Computed values

HSE06 hybrid DFT gives TlLuF4 [Pbcm] a total moment μ_tot of 0.00 μB per formula unit.